Computed values

At the r²SCAN with HSE06 band edges level, interstitial hydrogen in walstromite (BaCa2O9Si3) shows a transition level above valence band (+1/-1) of 4.18 eV and a transition level below conduction band (+1/-1) of 2.33 eV.
At the HSE06 level, a vacancy of Ge next to a vacancy of Ge in zinc-blende SiGe (space group F-43m) (an ordered alloy) (remark: v_Ge–v_Ge(-1) can rearrange into a lower defect; v_Ge–v_Ge(-2) can rearrange into a lower defect; a lower state of v_Ge–v_Ge(-2) may be missing) shows a transition level above valence band (-1/-2) of 0.62 eV and a transition level below conduction band (-1/-2) of 0.48 eV.
According to HSE06, an antimony monovacancy in hexagonal GeSb2Te4 has a transition level above valence band (0/-1) of 0.00 eV, a transition level above valence band (-1/-2) of 0.00 eV and a transition level above valence band (-2/-3) of 0.00 eV.
According to HSE06, interstitial lithium in HfS2 (space group #194) has a transition level above valence band (+1/0) of 1.85 eV and a transition level below conduction band (+1/0) of 0.03 eV.
At the DD-RSH-CAM level, interstitial hydrogen in Al6O11Sr2 (space group #58) shows a transition level above valence band (+1/-1) of 5.53 eV and a transition level below conduction band (+1/-1) of 2.61 eV.
At the DD-RSH-CAM level, P vacancy in chalcopyrite MgSiP2 (space group I-42d) shows a transition level above valence band (+3/+2) of 0.47 eV, a transition level below conduction band (+3/+2) of 1.71 eV, a transition level above valence band (+2/+1) of 0.49 eV, a transition level below conduction band (+2/+1) of 1.69 eV, a transition level above valence band (+1/0) of 1.24 eV and a transition level below conduction band (+1/0) of 0.94 eV.
At the HSE06 level, sulfur-site phosphorus in BaS3Te (space group #62) (8d site (0.12, 0.51, 0.84)) shows a transition level above valence band (+3/+2) of 0.95 eV, a transition level below conduction band (+3/+2) of 1.73 eV, a transition level above valence band (+2/+1) of 0.99 eV, a transition level below conduction band (+2/+1) of 1.69 eV, a transition level above valence band (+1/0) of 1.25 eV and a transition level below conduction band (+1/0) of 1.43 eV.
At the HSE06 level, sulfur on the nitrogen site in H10N6P2S (space group #14) shows a transition level above valence band (+1/-1) of 2.78 eV and a transition level below conduction band (+1/-1) of 2.87 eV.
At the HSE06 level, yttrium-site scandium in non-crystalline Y2O3 (avg. over sites) (remark: this method failed its lab check; a learned potential made the glass; the carrier often lies away from the defect) shows a transition level above valence band (+1/0) of 0.77 eV, a transition level below conduction band (+1/0) of 4.43 eV, a transition level above valence band (0/-1) of 4.82 eV and a transition level below conduction band (0/-1) of 0.37 eV.
According to HSE06, an aluminum monovacancy in AlNOZn (space group #26) has a transition level above valence band (-2/-3) of 3.00 eV and a transition level below conduction band (-2/-3) of 0.44 eV.
According to r²SCAN with HSE06 band edges, interstitial hydrogen in Al2Cu2Se3Te (space group #5) has a transition level above valence band (+1/0) of 0.73 eV, a transition level below conduction band (+1/0) of 1.36 eV, a transition level above valence band (0/-1) of 0.87 eV and a transition level below conduction band (0/-1) of 1.22 eV.
According to HSE06, Y vacancy in pyrochlore Y2Ge2O7 (space group Fd-3m) has a transition level above valence band (+3/0) of 0.89 eV and a transition level below conduction band (+3/0) of 4.30 eV.
At the HSE06 level, Mg on Cu's site in SrCu2GeSe4 (space group Ama2) (remark: further charges may be stable) shows a transition level above valence band (+1/-1) of 1.59 eV and a transition level below conduction band (+1/-1) of 0.11 eV.
According to DD-RSH-CAM, selenium-site fluorine in BrCuHgSe (space group #51) has a transition level above valence band (+1/0) of 0.76 eV, a transition level below conduction band (+1/0) of 1.79 eV, a transition level above valence band (0/-1) of 1.69 eV and a transition level below conduction band (0/-1) of 0.85 eV.
According to r²SCAN with HSE06 band edges, platinum on the bismuth site in Bi2O7Pt2 pyrochlore has a transition level above valence band (+1/-1) of 0.69 eV and a transition level below conduction band (+1/-1) of 1.40 eV.
At the HSE06 level, F on O's site in Lu2Sn2O7 (space group Fd-3m) (site 48f at 0.41 0.12 0.12) shows a transition level above valence band (+1/-1) of 3.87 eV and a transition level below conduction band (+1/-1) of 0.55 eV.
At the r²SCAN with HSE06 band edges level, arsenic-site silicon in As6Ca5Ga2 (space group #55) (4h site at (0.02, 0.41, 0.5)) (remark: further charges may be stable) shows a transition level above valence band (0/-1) of 0.47 eV and a transition level below conduction band (0/-1) of 0.23 eV.
According to r2SCAN, C on O's site next to Zr on Hf's site in monoclinic HfO2 (space group P21/c) has a transition level above valence band (+4/+3) of 1.73 eV, a transition level above valence band (+3/+1) of 2.02 eV and a transition level above valence band (+1/-2) of 2.19 eV.
According to HSE06, a calcium monovacancy in Ca2SrTe3 (space group #71) has a transition level above valence band (+2/-2) of 0.42 eV and a transition level below conduction band (+2/-2) of 1.90 eV.
According to r²SCAN with HSE06 band edges, a copper monovacancy in Cu2HfSe3 (space group #12) (Wyck. 4i, x/a = 0.29, y/b = 0, z/c = 0.56) has a transition level above valence band (0/-1) of 0.04 eV and a transition level below conduction band (0/-1) of 1.23 eV.
At the r²SCAN+rVV10 with HSE06 band edges level, indium-site magnesium in chalcopyrite As2GaIn shows a transition level above valence band (0/-1) of 0.02 eV and a transition level below conduction band (0/-1) of 0.84 eV.
At the r²SCAN with HSE06 band edges level, indium-site magnesium in InO3Sc (space group #148) (remark: further charges may be stable) shows a transition level above valence band (0/-1) of 1.04 eV and a transition level below conduction band (0/-1) of 3.84 eV.
According to r²SCAN with HSE06 band edges, Mg on Al's site in GaAlO3 (space group Pna21) (site 4a at 0.19 0.16 0.41) (remark: further charges may be stable) has a transition level above valence band (0/-1) of 1.86 eV and a transition level below conduction band (0/-1) of 3.42 eV.
At the DD-RSH-CAM level, lutetium-site magnesium in β-Lu2O7Si2 shows a transition level above valence band (+3/+2) of 0.07 eV, a transition level below conduction band (+3/+2) of 8.47 eV, a transition level above valence band (0/-1) of 2.46 eV and a transition level below conduction band (0/-1) of 6.09 eV.
At the r²SCAN+rVV10 with HSE06 band edges level, Cr on Zn's site in defect chalcopyrite ZnGa2Te4 (space group I-4) (remark: further charges may be stable) shows a transition level above valence band (+1/0) of 0.34 eV, a transition level below conduction band (+1/0) of 1.47 eV, a transition level above valence band (0/-1) of 0.98 eV and a transition level below conduction band (0/-1) of 0.83 eV.
According to r²SCAN+rVV10 with HSE06 band edges, interstitial hydrogen in Be2Cl6Te7 (space group #58) has a transition level above valence band (+1/0) of 0.98 eV, a transition level below conduction band (+1/0) of 0.82 eV, a transition level above valence band (0/-1) of 1.11 eV and a transition level below conduction band (0/-1) of 0.69 eV.
At the HSE06 level, a magnesium monovacancy in Cd3MgO4 (space group #47) (remark: further charges may be stable) shows a transition level above valence band (+2/-2) of 0.14 eV and a transition level below conduction band (+2/-2) of 1.15 eV.
At the r²SCAN with HSE06 band edges level, a silver monovacancy in AgInS2 (space group #166) shows a transition level above valence band (0/-1) of 0.02 eV and a transition level below conduction band (0/-1) of 0.89 eV.
According to r²SCAN with HSE06 band edges, silicon-site aluminum in hexagonal MoSi2 (remark: Its formation energy is below zero at every Fermi level, so either the crystal takes up this defect in bulk, or a competing phase that would limit it isn't listed) has a transition level above valence band (0/-1) of 0.00 eV and a transition level below conduction band (0/-1) of 0.54 eV.
At the HSE06 level, a sulfur monovacancy in PSSe3Y (space group #2) (remark: further charges may be stable) shows a transition level above valence band (+1/0) of 0.73 eV and a transition level below conduction band (+1/0) of 1.42 eV.
According to HSE06, tungsten-site iridium in 2H-Se2W has a transition level above valence band (+1/0) of 0.69 eV, a transition level below conduction band (+1/0) of 0.83 eV, a transition level above valence band (0/-1) of 0.95 eV and a transition level below conduction band (0/-1) of 0.57 eV.
At the r²SCAN+rVV10 with HSE06 band edges level, potassium-site barium in KNaTe (space group #62) (remark: further charges may be stable) shows a transition level above valence band (+1/0) of 2.84 eV and a transition level below conduction band (+1/0) of 0.06 eV.